Simulation summary

[r2SCAN+rVV10] Hg₃AsBr₃ (P3̄m1): cell volume V (14 atoms) = 415.7 Å³
[PBEsol] WZn₃ (Pm3̄m): cell volume V (4 atoms) = 55.25 Å³
[r2SCAN+D3] α-anhydrous borax (P1̄): cell volume V = 571.5 Å³, number of atoms in the cell = 52
[PET-OMat-S (machine-learned potential)] GeSiS₂Se₂ (C2): cell volume V = 320.1 Å³, number of formula units Z = 2
[PBEsol] RuV3O8 (Pmmm): cell volume V (Z = 1) = 116.7 Å³, volume per atom = 9.724 Å³
[r²SCAN] Na4AlGaF10 (C2/m): cell volume V = 397.6 Å³, number of formula units Z = 2
[r²SCAN] Ni5PtZn2 (Cmmm): cell volume V (Z = 2) = 187.8 Å³
[PBEsol] cubic spinel zinc indate: cell volume V = 713.1 Å³, number of formula units Z = 8, volume per atom = 12.73 Å³
[WC] NaGaSe2 (R-3m): cell volume V (hexagonal axes) = 258.0 Å³, number of formula units Z = 3, volume per atom = 21.50 Å³
[HSE06] baddeleyite-type titania: cell volume V = 115.1 Å³, number of atoms in the cell = 12, volume per atom = 9.588 Å³
[PBE] Na₂ThP₂ (P3̄m1): cell volume V (Z = 1) = 123.7 Å³, volume per atom = 24.74 Å³
[r2SCAN+rVV10] GaC₂H₆TeCl (P1): cell volume V (11 atoms) = 158.3 Å³